Q: What does r²SCAN give for Ba2AmB6O12 (space group R-3)?
A: The nearest-neighbour B–O distance is 1.32 Å, the nearest-neighbour Am–O distance is 2.53 Å and the nearest-neighbour Ba–O distance is 2.78 Å.

Q: What does r²SCAN give for V3Rh4Zn (space group Pmma)?
A: The nearest-neighbour V–Rh distance is 2.59 Å and the nearest-neighbour Rh–Zn distance is 2.62 Å.

Q: What does r2SCAN+U+rVV10 give for BiCrBr6 (space group C2)?
A: The nearest-neighbour Cr–Br distance is 2.52 Å and the nearest-neighbour Bi–Br distance is 2.85 Å.

Task: estimate the r²SCAN result for LiAgPtF6 (space group P-31c).
Answer: nearest-neighbour Pt–F distance 1.95 Å, nearest-neighbour Li–F distance 2.03 Å and nearest-neighbour Ag–F distance 2.41 Å

Q: What does r2SCAN+U give for Na3WF7 (space group Cm)?
A: The nearest-neighbour W–F distance is 2.00 Å and the nearest-neighbour Na–F distance is 2.23 Å.

Task: estimate the r²SCAN result for Bi2ZnO5 (space group Pbca).
Answer: nearest-neighbour Zn–O distance 1.95 Å and nearest-neighbour Bi–O distance 2.07 Å

Task: estimate the r²SCAN result for Co4NiIr4 (space group I4/mmm).
Answer: Co–Co nearest-neighbor distance 2.52 Å and nearest-neighbour Ni–Ir distance 2.58 Å

Q: What does r²SCAN give for Y2ScAgO (space group P4/mmm)?
A: The nearest-neighbour Sc–O distance is 2.15 Å, the nearest-neighbour Y–O distance is 2.40 Å and the nearest-neighbour Y–Ag distance is 3.23 Å.

Q: What does r2SCAN+rVV10 give for Ba8Pd2Cu (space group C2/m)?
A: The Pd–Pd nearest-neighbor distance is 2.83 Å, the nearest-neighbour Ba–Cu distance is 3.08 Å and the nearest-neighbour Ba–Pd distance is 3.10 Å.

Task: estimate the r²SCAN result for BaMg3Pt2 (space group C2/m).
Answer: nearest-neighbour Mg–Pt distance 2.61 Å and nearest-neighbour Ba–Pt distance 3.40 Å

Q: What does r²SCAN give for BiTa2O6F (space group Imma)?
A: The nearest-neighbour Ta–O distance is 1.96 Å and the nearest-neighbour Bi–F distance is 2.23 Å.

Task: estimate the r²SCAN result for Sm5Ga3 (space group P4/ncc).
Answer: Ga–Ga nearest-neighbor distance 2.63 Å and nearest-neighbour Sm–Ga distance 3.06 Å

Q: What does r2SCAN+U give for MnFeGaO4 (space group Imma)?
A: The nearest-neighbour Ga–O distance is 2.00 Å, the nearest-neighbour Mn–O distance is 2.01 Å and the nearest-neighbour Fe–O distance is 2.03 Å.

Task: estimate the r²SCAN result for GdFeSb3 (space group Pbcm).
Answer: Fe–Fe nearest-neighbor distance 2.53 Å, nearest-neighbour Fe–Sb distance 2.61 Å, Sb–Sb nearest-neighbor distance 3.00 Å and nearest-neighbour Gd–Sb distance 3.18 Å

Task: estimate the r²SCAN result for Sr4Ca3Zn2 (space group C2/m).
Answer: nearest-neighbour Ca–Zn distance 3.06 Å and nearest-neighbour Sr–Zn distance 3.27 Å

Q: What does r2SCAN+rVV10 give for LiSiTe2 (space group P-1)?
A: The Si–Si nearest-neighbor distance is 2.33 Å, the nearest-neighbour Si–Te distance is 2.45 Å and the nearest-neighbour Li–Te distance is 2.92 Å.

Task: estimate the r²SCAN result for MgCo2Al3 (space group P4/mmm).
Answer: nearest-neighbour Co–Al distance 2.43 Å and Mg–Mg nearest-neighbor distance 2.89 Å

Task: estimate the r²SCAN result for Cd2RhF8 (space group C2/m).
Answer: nearest-neighbour Rh–F distance 1.87 Å and nearest-neighbour Cd–F distance 2.20 Å

Q: What does r²SCAN give for SrCu6Ge2 (space group P4/mmm)?
A: The nearest-neighbour Cu–Ge distance is 2.45 Å, the Cu–Cu nearest-neighbor distance is 2.49 Å and the nearest-neighbour Sr–Ge distance is 3.25 Å.

Task: estimate the r²SCAN result for MnNiRhPt (space group Pmmm).
Answer: nearest-neighbour Mn–Rh distance 2.63 Å and nearest-neighbour Ni–Pt distance 2.63 Å

Task: estimate the r²SCAN result for V3NiAl2C (space group Fd-3m).
Answer: nearest-neighbour V–C distance 2.04 Å and nearest-neighbour Ni–Al distance 2.39 Å

Q: What does r²SCAN give for LaCo2In9 (space group P6/mmm)?
A: The nearest-neighbour Co–In distance is 2.50 Å and the nearest-neighbour La–In distance is 3.74 Å.

Task: estimate the r2SCAN+U result for Sr2MnAmO6 (space group Fm-3m).
Answer: nearest-neighbour Mn–O distance 1.90 Å, nearest-neighbour Am–O distance 2.16 Å and nearest-neighbour Sr–O distance 2.87 Å

Task: estimate the r²SCAN result for Mg2Ir3Ga2 (space group R-3m).
Answer: nearest-neighbour Ir–Ga distance 2.51 Å and nearest-neighbour Mg–Ir distance 2.68 Å